tetragonal Ni4HfB4 (space group P4_2/nmc, No. 137) by r²SCAN → plasma frequency 4.05 eV, rms Fermi velocity 3.62 ×10⁵ m/s, resistivity times mean free path 11.8 ×10⁻¹⁶ Ω m², lowest plasma frequency 3.63 eV, highest plasma frequency 4.24 eV, resistivity times mean free path along best axis 11.1 ×10⁻¹⁶ Ω m²
orthorhombic Al2Ta (space group Cmcm, No. 63) by r²SCAN → plasma frequency 4.39 eV, rms Fermi velocity 6.59 ×10⁵ m/s, resistivity times mean free path 17.9 ×10⁻¹⁶ Ω m², lowest plasma frequency 3.55 eV, highest plasma frequency 5.52 eV, resistivity times mean free path along best axis 11.6 ×10⁻¹⁶ Ω m²
hexagonal ordered W0.875Mo0.125Se2 (space group P-6m2, No. 187), substitutional F on the Se site, Wyckoff position 6n (0.5, 0.5, 0.37) by HSE06 → transition level above valence band (+1/0) 0.51 eV, transition level below conduction band (+1/0) 0.97 eV
Nd2MoO6 (space group C2/c) by r²SCAN (remark: 4f levels left out) → calculated band gap 2.5 eV
monoclinic PbGeSi4 (space group Cm, No. 8) by LDA → formation energy 0.1 eV/atom
Na2NbI6 (space group R-3) by r2SCAN+rVV10 → barrier to sliding 1.89 meV/Å², barrier to sliding, at the harder gap if there are two 1.89 meV/Å²
monoclinic ordered Mg0.25Hg0.25Zn0.5Te0.25Se0.75 (space group Cm, No. 8), (001)-plane biaxial strain: -3% by PET-OMat-S (machine-learned potential) → volume 27 Å³/atom
trigonal InZn2Au2Sr (space group P-3m1, No. 164) by r²SCAN → absorption of a small sphere in water (400 to 700 nm) 14 μm²/μm³, absorption of a small sphere in water (700 to 1350 nm) 3.2 μm²/μm³
orthorhombic MoVB4 (space group Immm, No. 71) by r²SCAN → electrons per atom (filled shells, V 3d) 3.9, band centre from the Fermi level (filled shells, V 3d) -3.29 eV, electrons per atom (filled shells, Mo 4d) 5.1, band centre from the Fermi level (filled shells, Mo 4d) -4.60 eV, electrons per atom (filled shells, B 2p) 2.5, band centre from the Fermi level (filled shells, B 2p) -6.58 eV
NbNi3 (space group R-3m) by r²SCAN → formation energy -0.2 eV/atom [experiment: NbNi3 (δ): formation enthalpy = -130 kJ/mol, or -0.33 eV/atom]
rhombohedral In6AgSe7 (space group R-3, No. 148) by isotropic Eliashberg theory in r2SCAN → superconducting temperature by isotropic Eliashberg theory in r2SCAN 4.1 K
rhombohedral Zn3CaBa2O3S3 (space group R3, No. 146), (0001)-plane biaxial strain: -1.5% by r²SCAN → lowest optical phonon at the zone centre (negative if imaginary) 59.35 cm⁻¹, mean electronic relative permittivity 4.610, long-wavelength refractive index (mean over directions) 2.147, birefringence (extraordinary less ordinary index) -0.192
monoclinic Y5Ge2O12 (space group C2/m, No. 12) by r²SCAN → rms displacement along one axis at 0 K (Y) 0.035 Å, rms displacement along one axis at 0 K (Ge) 0.035 Å, rms displacement along one axis at 0 K (O) 0.054 Å
tetragonal SnZnNa2Se4 (space group I-42m, No. 121), I-42m configuration, 33% heteroatomic pairs by PBEsol → volume 23 Å³/atom
tetragonal Ga2CuRuLa (space group P4/nmm, No. 129) by r²SCAN → volume 19 Å³/atom
monoclinic ZnSiAsP (space group Cc, No. 9), antisite As on the P sublattice, under the most favorable growth conditions for the defect by r2SCAN with HSE06 band edges → formation energy with Fermi level at valence band top (charge 0) 0.06 eV
cubic GaFe4Ta (space group F-43m, No. 216) by r²SCAN → states at the Fermi level per eV per atom of its element (Ta 5d) 0.29, states at the Fermi level per eV per atom of its element (Fe 3d) 0.47, states at the Fermi level per eV per atom of its element (Ga 4s) 0.036, states at the Fermi level per eV per atom of its element (Ga 4p) 0.20
Pt2Zn3Sn2 (space group P63/mmc) by r²SCAN → states at Fermi level with spin-orbit coupling 0.26 per eV per atom
cubic ordered In0.125Ga0.875As (space group F-43m, No. 216), positive charge carriers (holes) by HSE06 + SOC → Seebeck coefficient at 300 K (doping 1e+18 per cm³) 439 μV/K, Seebeck coefficient at 300 K (doping 1e+19 per cm³) 247 μV/K, Seebeck coefficient at 300 K (doping 1e+20 per cm³) 98 μV/K, Seebeck coefficient at 300 K (doping 1e+21 per cm³) 38 μV/K
Na7O2Cl3 (space group I4/mmm) by the RPA on the volume (on PBEsol's orbitals) → volume by the RPA 18.96 Å³ per atom
monoclinic AuIrTi (space group C2/m, No. 12) by r²SCAN → unscreened plasma energy of free electrons 3.69 eV, least unscreened plasma energy over polarisations 3.06 eV, lowest plasmon 12.57 eV, sunlight absorbed by an opaque piece 45 %, daylight through a 10 nm film 17 %, width of hyperbolic range 0.00 eV
orthorhombic carbon ditelluride (CTe2) (space group Pbcn, No. 60), (001)-plane biaxial strain: -0.8% by HSEsol (remark: doubtful) → electron effective mass 0.70 m_e
GdAt2Br (space group C2/m) by HSE06 → calculated band gap 3.1 eV
orthorhombic CuCa2GeSi2 (space group Fmmm, No. 69) by r²SCAN → wavelength (dip in reflectance) 390 nm, reflectance (dip in reflectance) 42 %
tetragonal CaGe2Zn2 (space group I4/mmm, No. 139) by HSE06 → formation energy -0.3 eV/atom
AcFeO3 (space group Imma) by r2SCAN+U → volume 13 Å³/atom
rhombohedral IrSrF6 (space group R-3, No. 148) by r²SCAN → field gradient Vzz (Sr) -0.83 ×10²¹ V/m², field gradient's asymmetry (Sr) 0.00, quadrupole coupling size (Sr) 6.15 MHz, highest NQR line (Sr) 1.02 MHz, field gradient Vzz (F) 16.5 ×10²¹ V/m², field gradient's asymmetry (F) 0.20
monoclinic ordered MgGeAs1.5P0.5 (space group C2, No. 5) by r²SCAN → largest Pockels coefficient 4.53 pm/V, largest n3r 134 pm/V, largest n3r over the permittivity along the field 11.4 pm/V
tetragonal Au3AgBa2Ge4 (space group P-4m2, No. 115) by r²SCAN → mean Bader charge (Ba) 1.31 e, mean Bader charge (Ag) -0.21 e, mean Bader charge (Au) -0.83 e, mean Bader charge (Ge) 0.02 e
orthorhombic ScCsCl4 (space group Pbcn, No. 60) by HSE06 → calculated least direct gap 5.61 eV, calculated band gap with spin-orbit coupling 5.60 eV
monoclinic Cu2Ir (space group C2/m, No. 12) by r²SCAN → states at the Fermi level per eV per atom of its element (Ir 5d) 0.96, states at the Fermi level per eV per atom of its element (Cu 3d) 0.16
tetragonal RhNiV2 (space group P4/mmm, No. 123) by r²SCAN → plasma frequency 5.96 eV, rms Fermi velocity 4.30 ×10⁵ m/s, resistivity times mean free path 6.37 ×10⁻¹⁶ Ω m², lowest plasma frequency 5.82 eV, highest plasma frequency 6.22 eV, resistivity times mean free path along best axis 6.32 ×10⁻¹⁶ Ω m²